We ran r²SCAN with spin–orbit coupling on holes in AsOF3 in P1 and found that its S (600 K, doping 1e+18 cm⁻³) is 768 μV K⁻¹, its S (600 K, doping 1e+19 cm⁻³) is 570 μV K⁻¹, its S (600 K, doping 1e+20 cm⁻³) is 372 μV K⁻¹ and its S (600 K, doping 1e+21 cm⁻³) is 177 μV K⁻¹.
When HfTiMn₂Cu₈Ga₄ in I4/mmm, No. 139 is calculated with PBEsol, the cell volume per atom is 13.2 A^3/atom.
When Ba₂LaTaO₆ in C2/m, No. 12 is calculated with r2SCAN, the bulk modulus B is 132 GPa.
When BeSeO₄·4H₂O in Cmce, No. 64 is calculated with r²SCAN+rVV10 shifted to the HSE06 gap, the threshold energy for direct absorption of 1 per micrometer is 7.13 eV, the calculated absorption threshold measured from the band-gap energy is 0.79 eV, the threshold energy for direct absorption of 10 per micrometer is 7.70 eV, the coefficient of direct absorption for 589 nm light is 0.00 per μm and the ideal solar cell efficiency η (thickness L = 0.5 μm, direct absorption) is 0.0 %.
When NiRh3Ir3 in P63/m is calculated with r²SCAN with spin–orbit coupling, the spin magnetization is 0.24 T.
We ran HSE06 on a zinc–germanium defect pair (Zn_Ga–Ge_Ga) in α-GaN (remark: shallow levels aren't counted) and found that its only stable charge state is 0 e.
When Li₃AgBr₄ in Pmn2₁, No. 31 is calculated with r²SCAN+rVV10 shifted to the HSE06 gap, the static index of refraction (electronic only) is 1.74, the high-frequency relative permittivity is 3.04, the refractive index at a wavelength of 589 nm is 1.77, the optical birefringence (λ → ∞) is 0.007, the birefringence at 589 nm is 0.008 and the reciprocal dispersive power is 34.
When InS in I4/mmm, No. 139 is calculated with the study of doping limits (r²SCAN, against HSE06's band edges), the upper limit of the Fermi level under n-type doping, measured down from the CBM is -0.47 eV and the VBM-referenced Fermi energy at the hole-doping limit is 0.18 eV.
We ran HISS on InGaSSe₂ in Cc, No. 9 and found that its calculated VBM–CBM gap is 2.52 eV.
We ran r2SCAN on La₂Zr₂O₇ in Fd3̄m, No. 227 and found that its average phonon frequency of the La atoms is 126 cm-1, its average phonon frequency of the Zr atoms is 218 cm-1 and its average phonon frequency of the O atoms is 389 cm-1.
We ran r2SCAN on Sc3Rh7P4 in C2/m and found that its occupation n_3d per Sc atom is 1.8, its normalized first moment of the occupied Sc 3d projected density of states about E_F is -2.73 eV, its occupation n_4d per Rh atom is 8.2, its normalized first moment of the occupied Rh 4d projected density of states about E_F is -3.22 eV, its occupation n_3p per P atom is 3.6 and its normalized first moment of the occupied P 3p projected density of states about E_F is -5.29 eV.
We ran r2SCAN on La₈ScIn₂ in Immm, No. 71 and found that its Sc-site V_zz is -1.90 ×10²¹ V/m², its quadrupole asymmetry parameter for scandium is 0.05, its magnitude of C_Q(Sc) is 10.1 MHz, its frequency of the uppermost Sc NQR line is 2.16 MHz, its In-site V_zz is 4.69 ×10²¹ V/m² and its quadrupole asymmetry parameter for indium is 0.18.
We ran r²SCAN+DMFT at 600 K with a fixed double counting, paramagnetic on Fe₂Rh₃Si in P2/m, No. 10 and found that its paramagnetic DMFT band gap is 0.0 eV, its maximum root-mean-square z component of the instantaneous local moment in DMFT is 2.85 Bohr magnetons and its maximum persistent local magnetic moment along one axis in the paramagnetic state (DMFT) is 2.62 Bohr magnetons.
We ran vdW-DF2 on Ta₅Nb₃Mn₄In₄ in I4mm, No. 107 (at a pressure of 7.5 GPa) and found that its DOS within ~0.4 eV of E_F is 0.763 states/eV per atom.
We ran r2SCAN on CaGaNbO₅ in C2/c, No. 15 (remark: has imaginary modes; without LO-TO splitting) and found that its highest optical phonon frequency at Γ is 884 cm-1.
When K2Rh2SnO6 in C2/m is calculated with r2SCAN, the CBM effective mass is 2.30 m_0.
When InSiS3 in C2/m is calculated with HSE06, the calculated VBM–CBM gap is 2.29 eV.
When BaRhSn in P2₁/c, No. 14 is calculated with r2SCAN, the E_form is -0.68 eV per atom.
When TiWMn₂ in P4/mmm, No. 123 is calculated with r2SCAN, the interband contribution to ε_2 at 0.5 eV is 7.5, the interband contribution to ε_2 at 0.75 eV is 5.7, the interband contribution to ε_2 at 1 eV is 14, the interband contribution to ε_2 at 1.25 eV is 25, the interband contribution to ε_2 at 1.5 eV is 37 and the interband contribution to ε_2 at 2 eV is 49.
We ran LDA on Hg₃GeO₄ in P1, No. 1 ((100) in-plane biaxial strain of +1.5%, no out-of-plane cell relaxation) and found that its CBM effective mass is 0.59 m_0.
When CsKTl₂Cl₈ in I4̄, No. 82 is calculated with r²SCAN+rVV10 shifted to the HSE06 gap, the static index of refraction (electronic only) is 1.76, the high-frequency relative permittivity is 3.08, the refractive index at a wavelength of 589 nm is 1.81, the optical birefringence (λ → ∞) is 0.021, the birefringence at 589 nm is 0.023 and the reciprocal dispersive power is 20.
When NbPdCu₄ in F4̄3m, No. 216 is calculated with r2SCAN, the reflectance at 450 nm is 54 %, the reflectance at 550 nm is 55 %, the reflectance at 633 nm is 51 % and the reflectance at 650 nm is 52 %.
We ran r²SCAN with HSE06 band edges on a tantalum interstitial in monoclinic InTaO₄ (remark: further charges may be stable) and found that its PL FWHM (300 K, hole capture, initial charge +3) is 0.67 eV.
When CuAu4Ga2 in R-3m is calculated with r2SCAN, the interband contribution to ε_2 at 3 eV is 12 and the interband contribution to ε_2 at 5 eV is 5.3.